Simulation summary

[HSE06] C18H14N4O2 in P-1: computed minimum direct band gap = 3.51 eV, computed energy gap including spin-orbit interaction = 3.35 eV
[HSE06] C11H12OS2 in P-1, triclinic: computed minimum direct band gap = 3.18 eV, computed energy gap including spin-orbit interaction = 3.12 eV
[HSE06] orthorhombic Y2TiO5: computed minimum direct band gap = 5.39 eV, computed energy gap including spin-orbit interaction = 5.25 eV, density = 4.76 g/cm^3, formation energy with respect to competing phases = -29 meV atom⁻¹
[HSE06] LuSeCl in Pmmn, orthorhombic: computed minimum direct band gap = 3.14 eV, computed energy gap including spin-orbit interaction = 3.00 eV